Calculated properties

Ba2Mn(PO4)2 (P2_1/c) / r2SCAN+U / heat capacity Cv at 50 K 61 J/(mol K) / heat capacity Cv at 100 K 122 J/(mol K) / heat capacity Cv at 200 K 190 J/(mol K) / heat capacity Cv at 298 K 230 J/(mol K) / heat capacity Cv at 600 K 287 J/(mol K) / heat capacity Cv at 1000 K 309 J/(mol K)
Y3MnO6 (Cmc2_1) / r2SCAN+U / heat capacity Cv at 50 K 26 J/(mol K) / heat capacity Cv at 100 K 81 J/(mol K) / heat capacity Cv at 200 K 161 J/(mol K) / heat capacity Cv at 298 K 200 J/(mol K) / heat capacity Cv at 600 K 235 J/(mol K) / heat capacity Cv at 1000 K 244 J/(mol K)
indium-germanium-selenium glass (6 at.% In, 46 at.% Ge and 48 at.% Se) / r2SCAN+rVV10 (remark: a learned potential made the glass) / vibrational entropy S_vib at 300 K 4.82 k_B per atom / zero-point vibrational energy 26.2 meV per atom
ZrNiP (P-6m2) / r²SCAN / energy above the ground-state hull 0.0 meV per atom / E_coh per atom 5.83 eV atom⁻¹ / density of states at the Fermi energy 0.60 per eV per atom / Sommerfeld parameter γ from the bare DOS at EF 4.23 mJ/(mol K²) / ρ 6.80 g/cm³
LuV2O6 (P-1) / r2SCAN+U / heat capacity Cv at 50 K 22.5 J/(mol K) / heat capacity Cv at 100 K 64.8 J/(mol K) / heat capacity Cv at 200 K 129.6 J/(mol K) / heat capacity Cv at 298 K 164.7 J/(mol K) / heat capacity Cv at 600 K 205.2 J/(mol K) / heat capacity Cv at 1000 K 216.9 J/(mol K)
La8Rh3Au3N (R-3m) / r²SCAN / energy above the ground-state hull 83 meV per atom / E_coh per atom 5.01 eV atom⁻¹ / density of states at the Fermi energy 0.55 per eV per atom / Sommerfeld parameter γ from the bare DOS at EF 19.4 mJ/(mol K²) / ρ 7.85 g/cm³ / spin-orbit-corrected formation energy per atom -0.827 eV atom⁻¹
VSb2O5 (Pnma) / r2SCAN+U / vibrational entropy at 50 K 20.8 J/(mol K) / vibrational entropy at 100 K 56.8 J/(mol K) / vibrational entropy at 200 K 124.0 J/(mol K) / vibrational entropy at 298 K 179.2 J/(mol K) / vibrational entropy at 600 K 298.4 J/(mol K) / vibrational entropy at 1000 K 395.2 J/(mol K)
PtNi5 (P-3m1), (10-10)-oriented surface, 4.4 Å thick / PBEsol+DMFT / coefficient of the T-linear term in the electronic heat capacity 201.24 mJ/(mol K²)